DFT results

[r2SCAN meta-GGA] In6SbO12 [R-3, No. 148]: field gradient Vzz (In) = -10.3 ×10²¹ V/m², field gradient's asymmetry (In) = 0.75, quadrupole coupling size (In) = 192 MHz, highest NQR line (In) = 30.5 MHz, field gradient Vzz (Sb) = 4.35 ×10²¹ V/m², field gradient's asymmetry (Sb) = 0.00
[r2SCAN meta-GGA] Sc2Cu [Pnma, No. 62]: field gradient Vzz (Cu) = 3.72 ×10²¹ V/m², field gradient's asymmetry (Cu) = 0.98, quadrupole coupling size (Cu) = 19.8 MHz, highest NQR line (Cu) = 11.4 MHz
[r2SCAN+rVV10] Li2SnBr6 [R-3, No. 148]: field gradient Vzz (Li) = 0.00 ×10²¹ V/m², field gradient Vzz (Sn) = 0.21 ×10²¹ V/m², field gradient's asymmetry (Sn) = 0.00, field gradient Vzz (Br) = 34.9 ×10²¹ V/m², field gradient's asymmetry (Br) = 0.05, quadrupole coupling size (Br) = 261 MHz
[r2SCAN meta-GGA] LaZn11Al [C2/m, No. 12]: field gradient Vzz (La) = 2.44 ×10²¹ V/m², field gradient's asymmetry (La) = 0.32, quadrupole coupling size (La) = 12.1 MHz, highest NQR line (La) = 2.57 MHz, field gradient Vzz (Al) = -0.87 ×10²¹ V/m², field gradient's asymmetry (Al) = 0.56
[r2SCAN+U+rVV10] Mg3MnCl8 [R-3m, No. 166]: field gradient Vzz (Mg) = 0.25 ×10²¹ V/m², field gradient's asymmetry (Mg) = 0.25, quadrupole coupling size (Mg) = 1.19 MHz, highest NQR line (Mg) = 0.353 MHz, field gradient Vzz (Mn) = 0.93 ×10²¹ V/m², field gradient's asymmetry (Mn) = 0.01
[r2SCAN meta-GGA] Fe7C3 [P63mc]: field gradient Vzz (C) = -0.75 ×10²¹ V/m², field gradient's asymmetry (C) = 0.71
[r2SCAN meta-GGA] La2MnFe2 [C2/m, No. 12]: field gradient Vzz (La) = 11.6 ×10²¹ V/m², field gradient's asymmetry (La) = 0.33, quadrupole coupling size (La) = 58.0 MHz, highest NQR line (La) = 12.3 MHz, field gradient Vzz (Mn) = -8.93 ×10²¹ V/m², field gradient's asymmetry (Mn) = 0.62
[r2SCAN meta-GGA] Ba2Rh5Sb4 [Fmmm, No. 69]: field gradient Vzz (Ba) = 8.11 ×10²¹ V/m², field gradient's asymmetry (Ba) = 0.69, quadrupole coupling size (Ba) = 46.3 MHz, highest NQR line (Ba) = 24.9 MHz, field gradient Vzz (Sb) = -15.2 ×10²¹ V/m², field gradient's asymmetry (Sb) = 0.47